Calculated properties

compound & symmetry & case & functional & remark & surface ionization potential (IP) [eV] \\
\hline
GaBiTe2 & R-3m & (10-10) surface, 5.1 Å film & HISS & - & 4.69 \\
TlI₃(010) & Pnma, #62 & 12.4 Å slab & DFT-r2SCAN & - & 6.27 \\
sodalite-type Mg₄P₆N₁₂S(211) & - & terminated by half a plane of N over N, from the bulk band edges & DFT-r2SCAN & - & 6.60 \\
huntite-type NdFe₃(BO₃)₄(01-12) & - & terminated by half a plane of O over FeB, half a plane of O and O, from the bulk band edges & r2SCAN+U & 4f levels left out & 6.70 \\
FrAt(110) & Pm-3m, #221 & 9.9 Å slab & DFT-HSE06 & - & 5.25 \\
Rb₂MnCl₄(101) & I4/mmm, #139 & terminated by half a plane of Cl over Rb, from the bulk band edges & r2SCAN+U+rVV10 & - & 5.93 \\
FrLuSe₂(11-20) & R-3m, #166 & 8.2 Å slab & HSE12s & - & 4.68 \\
Ba4WN4Cl2 & P21/m & (101) surface, ending in Cl (out of BaCl) over half a plane of Ba, Ba (out of BaCl) and BaN2Cl, from the bulk band edges & r2SCAN+rVV10 & - & 3.55 \\